AuMnRbCl6 (C2) by r2SCAN+U+rVV10 -> energy above the convex hull 93 meV/atom, mass per unit volume 3.44 g/cm^3, E_form (SOC) -1.198 eV per atom
SnMg3Cl8 (R-3m) by r2SCAN+rVV10 -> energy above the convex hull 62 meV/atom, cohesive energy 3.53 eV per atom, mass per unit volume 2.72 g/cm^3, E_form (SOC) -1.912 eV per atom
Rb2Pu(BO3)2 (R-3m) by r²SCAN -> energy above the convex hull 28 meV/atom, cohesive energy 5.83 eV per atom, mass per unit volume 5.37 g/cm^3, E_form (SOC) -2.735 eV per atom
Tl2NaSbO6 (R3) by r²SCAN -> energy above the convex hull 27 meV/atom, cohesive energy 3.74 eV per atom, mass per unit volume 8.07 g/cm^3, E_form (SOC) -1.235 eV per atom
Sr2GeO4 (I4/mmm) by r²SCAN -> energy above the convex hull 75 meV/atom, cohesive energy 5.36 eV per atom, mass per unit volume 5.70 g/cm^3
Y2ZnPdO6 (P21/c) by r²SCAN -> energy above the convex hull 24 meV/atom, cohesive energy 5.54 eV per atom, mass per unit volume 6.45 g/cm^3
Sc2CsBr6 (C2/m) by r2SCAN+rVV10 -> energy above the convex hull 41 meV/atom, cohesive energy 3.93 eV per atom, mass per unit volume 3.52 g/cm^3
KCaAsS4 (P21/m) by r2SCAN+rVV10 -> energy above the convex hull 0.0 meV/atom, cohesive energy 3.81 eV per atom, mass per unit volume 2.64 g/cm^3
AgLaGeTe3 (P2_1/m) by r2SCAN+rVV10 -> energy above the convex hull 63 meV/atom, cohesive energy 3.95 eV per atom, mass per unit volume 6.63 g/cm^3, E_form (SOC) -0.783 eV per atom
LaSr2RbBr8 (P2/m) by r2SCAN+rVV10 -> energy above the convex hull 99 meV/atom, cohesive energy 3.97 eV per atom, mass per unit volume 3.72 g/cm^3
PbCs3Ge2Br9 (P-3m1) by r2SCAN+rVV10 -> energy above the convex hull 18 meV/atom, cohesive energy 3.10 eV per atom, mass per unit volume 4.59 g/cm^3, E_form (SOC) -1.286 eV per atom
Au2CuF12 (C2/c) by r²SCAN -> energy above the convex hull 0.0 meV/atom, cohesive energy 2.60 eV per atom, mass per unit volume 5.93 g/cm^3, E_form (SOC) -1.216 eV per atom
KCa(CO3)F (P-6m2) by r²SCAN -> energy above the convex hull 0.0 meV/atom, cohesive energy 5.47 eV per atom, mass per unit volume 2.64 g/cm^3
ZnMgO2 (P3m1) by r²SCAN -> energy above the convex hull 53 meV/atom, cohesive energy 4.47 eV per atom, mass per unit volume 4.28 g/cm^3
SnTl2K2Cl6 (C2/m) by r2SCAN+rVV10 -> energy above the convex hull 50 meV/atom, cohesive energy 3.19 eV per atom, mass per unit volume 3.79 g/cm^3, E_form (SOC) -1.532 eV per atom
ZnRbP (P-6m2) by r2SCAN+rVV10 -> energy above the convex hull 0.0 meV/atom, cohesive energy 2.57 eV per atom, mass per unit volume 3.93 g/cm^3
AgHgBF6 (P1) by r2SCAN+rVV10 -> energy above the convex hull 89 meV/atom, cohesive energy 3.88 eV per atom, mass per unit volume 5.67 g/cm^3, E_form (SOC) -2.153 eV per atom
ZnV3O7 (Pnma) by r2SCAN+U -> energy above the convex hull 40 meV/atom, mass per unit volume 4.09 g/cm^3
TaAsO4 (Pc) by r²SCAN -> energy above the convex hull 59 meV/atom, cohesive energy 5.97 eV per atom, mass per unit volume 6.85 g/cm^3, E_form (SOC) -2.269 eV per atom
MgLi2GeO4 (Pmn2_1) by r²SCAN -> energy above the convex hull 0.0 meV/atom, cohesive energy 4.87 eV per atom, mass per unit volume 3.38 g/cm^3
cryolite-type CuNa3F6 by r²SCAN -> energy above the convex hull 0.0 meV/atom, cohesive energy 3.77 eV per atom, mass per unit volume 3.43 g/cm^3
Ca2SrTeO6 (P2_1/c) by r²SCAN -> energy above the convex hull 61 meV/atom, cohesive energy 5.09 eV per atom, mass per unit volume 4.69 g/cm^3, E_form (SOC) -2.551 eV per atom
alpha-NbO2 (I41/a) by r²SCAN -> energy above the convex hull 0.0 meV/atom, cohesive energy 6.83 eV per atom, mass per unit volume 5.88 g/cm^3 [experiment: cohesive energy = 6.9272 eV per atom (tetragonal, 0 K), density = 5.9 g/cm³ (X-ray)]
C2H6K3O8P (P-1) by r2SCAN+rVV10 -> energy above the convex hull 66 meV/atom, cohesive energy 4.46 eV per atom, mass per unit volume 2.14 g/cm^3